{"formula": "Ge4 S3 Sn1 Te2(112̄0) slab", "sg": "R3m", "case": "4.0 Å thin film", "xc": "HSE", "calculated bandgap [eV]": 1.6}
{"formula": "Al1 Co4 Ge1 Mn2", "sg": "P4/mmm", "xc": "MVS", "calculated bandgap [eV]": 0.0}
{"formula": "C₉H₈BrNO₂", "sg": "P1̄", "case": "at 2 GPa", "xc": "r²SCAN+D4", "remark": "doubtful", "electron effective mass [m_0]": 5.52}
{"formula": "Ga1 In1 O4 Zn1", "sg": "P2/m", "case": "hydrogen–vacancy defect pair (Hᵢ–V_Ga), ordered alloy", "xc": "HSE", "remark": "shallow levels aren't counted", "lowest stable charge state [e]": -2}
{"formula": "Au2 Nb1 Zn3", "sg": "P4/mmm", "xc": "r²SCAN", "incompressibility [GPa]": 142}
{"formula": "monoclinic Ta₂O₅(100)/hexagonal WC(112̄0)", "xc": "r²SCAN+rVV10", "remark": "this method missed its lab check", "out-of-plane static dielectric constant of the film material (bulk value)": 28.0, "bulk ε∞,zz of the film material (z along the film normal)": 5.12}
{"formula": "Ba1 Br6 K2 Rb3", "sg": "C2/m", "xc": "r²SCAN+rVV10", "real part of the dielectric constant at a wavelength of 633 nm": 1.5, "ε2 at 633 nm": 0.35}
{"formula": "Au1 Ba12 Pd6", "sg": "Im3̄", "xc": "r²SCAN", "C11 [GPa]": 31.3, "C12 [GPa]": 8.0, "C44 [GPa]": 6.5}
{"formula": "CH₄N₂Se", "sg": "P2₁2₁2", "case": "at 3 GPa", "xc": "HSE06+D3", "maximum first-shell H–neighbour separation r_max [angstrom]": 1.018, "change in cell volume [%]": -16.33}
{"formula": "Ag1 K1 Np1 S3", "sg": "Cmcm", "xc": "r²SCAN", "calculated direct gap Eg^dir [eV]": 0.91, "calculated Eg^SOC [eV]": 0.77}
{"formula": "β-NaAlO₂", "case": "p-type transport", "xc": "r²SCAN with spin–orbit coupling", "thermopower S with 1e+18 carriers/cm³ at 900 K [μV K⁻¹]": 863, "thermopower S with 1e+19 carriers/cm³ at 900 K [μV K⁻¹]": 665, "thermopower S with 1e+20 carriers/cm³ at 900 K [μV K⁻¹]": 467, "thermopower S with 1e+21 carriers/cm³ at 900 K [μV K⁻¹]": 268}
{"formula": "Ag1 La2 S5 Y1", "sg": "Cmc2₁", "xc": "r²SCAN", "F_vib including zero-point energy at 50 K [meV atom⁻¹]": 31, "F_vib including zero-point energy at 100 K [meV atom⁻¹]": 27, "F_vib including zero-point energy at 200 K [meV atom⁻¹]": 6, "F_vib including zero-point energy at 298 K [meV atom⁻¹]": -25, "F_vib including zero-point energy at 600 K [meV atom⁻¹]": -162, "F_vib including zero-point energy at 1000 K [meV atom⁻¹]": -403}
{"formula": "LiMgBN2", "sg": "I-4m2", "xc": "r²SCAN+rVV10", "formation energy from the elements [eV/atom]": -1.1}
{"formula": "Cu1 Pt2 Si4", "sg": "R3̄m", "xc": "r²SCAN", "average partial charge on platinum by Bader partitioning [e]": -1.88, "average partial charge on copper by Bader partitioning [e]": 0.02, "average partial charge on silicon by Bader partitioning [e]": 0.94}
{"formula": "In1 N1 Sr1", "sg": "P4/nmm", "xc": "vdW-DF-C09", "average DOS within approximately ±0.4 eV of the Fermi level [states/eV per atom]": 0.166}
{"formula": "Br1 N1 Th1", "sg": "P4/nmm", "case": "at 300 kelvin", "xc": "r²SCAN+rVV10", "lattice thermal conductivity κL [W/m-K]": 8.0, "phonon thermal conductivity of the isotopically pure crystal [W/m-K]": 8.1, "lattice thermal conductivity at a grain size of 100 nm [W/m-K]": 6.1, "lattice thermal diffusivity (D_lat) [mm²/s]": 4.7, "CV/V [MJ/(m³ K)]": 1.69, "heat-capacity-weighted anharmonic phonon linewidth as a percentage of frequency": 0.92}
{"formula": "Br6 Mg1 Pu1 Tl1", "sg": "P3̄1c", "xc": "r²SCAN+U", "formation energy from the elements [eV/atom]": -1.7}
{"formula": "junction between Sr₀.₅Ca₀.₅TiO₃ and KTa₀.₂₅Sb₀.₇₅O₃ on KTa₀.₅Sb₀.₅O₃(001)", "xc": "a dielectric-dependent hybrid with spin–orbit coupling", "VBM of the first layer relative to the second layer [eV]": 0.813, "calculated band gap of the first layer [eV]": 3.61, "calculated band gap of the second layer [eV]": 3.08}
{"formula": "Br2 Ca2 Cu1 O2", "sg": "I4/mmm", "xc": "HSE", "calculated bandgap [eV]": 3.0}
{"formula": "Sc3IrGa3Sn2", "sg": "P-62m", "xc": "r²SCAN", "worst-axis ρ0λ [×10⁻¹⁶ Ω m²]": 33.4}
{"formula": "Ti7Si3", "sg": "Cmme", "xc": "r²SCAN", "calculated bandgap [eV]": 0.0}
{"formula": "Br6 K3 Tl1", "sg": "P2₁/c", "xc": "r²SCAN+rVV10", "average partial charge on potassium by Bader partitioning [e]": 0.85, "average partial charge on thallium by Bader partitioning [e]": 1.19, "average partial charge on bromine by Bader partitioning [e]": -0.62}
{"formula": "Bi2 Fe1 O6 Zn1", "sg": "R3", "xc": "r²SCAN+U", "√⟨u²⟩ per Cartesian component for Bi at 0 K [angstrom]": 0.031, "√⟨u²⟩ per Cartesian component for Zn at 0 K [angstrom]": 0.043, "√⟨u²⟩ per Cartesian component for Fe at 0 K [angstrom]": 0.040, "√⟨u²⟩ per Cartesian component for O at 0 K [angstrom]": 0.060}
{"formula": "Sm2Se2S", "sg": "Pnma", "xc": "r²SCAN+rVV10", "incompressibility [GPa]": 73}
{"formula": "CsCl-type CaPd", "sg": "Pm-3m", "xc": "r²SCAN", "resistivity ρ at 300 K [uOhm cm]": 7}
{"formula": "Bi1 Br6 Cs1 Sr1", "sg": "P312", "xc": "HSE", "calculated bandgap [eV]": 4.3}
{"formula": "N3 Ta1 Ti2", "sg": "P6₃mc", "case": "lattice parameters set to TaW₂N₃ values", "xc": "GGA-PBEsol", "calculated bandgap [eV]": 0.0}
{"formula": "I4 O1 W1", "sg": "I4/m", "xc": "r²SCAN", "volume [Å³/atom]": 33}
{"formula": "Cl2 H1 Rb1", "sg": "I4/mcm", "xc": "LDA", "volume [Å³/atom]": 24}
{"formula": "Ag3 As12 Ge3 K1 Si3 Sn4", "sg": "P1", "xc": "r²SCAN+rVV10", "shear modulus [GPa]": 24, "Young's modulus [GPa]": 61}
{"formula": "UO₂(H₂AsO₄)₂·H₂O", "sg": "C2/c", "case": "electrons in the conduction band", "xc": "HSE06 with spin–orbit coupling", "remark": "The electrons are so heavy that they may hop rather than move in bands, which the calculation assumes", "thermopower S with 1e+18 carriers/cm³ at 900 K [μV K⁻¹]": -825, "thermopower S with 1e+19 carriers/cm³ at 900 K [μV K⁻¹]": -627, "thermopower S with 1e+20 carriers/cm³ at 900 K [μV K⁻¹]": -428, "thermopower S with 1e+21 carriers/cm³ at 900 K [μV K⁻¹]": -225}
{"formula": "Ag3CuCl4", "sg": "I-42m", "xc": "HSE", "volume [Å³/atom]": 26}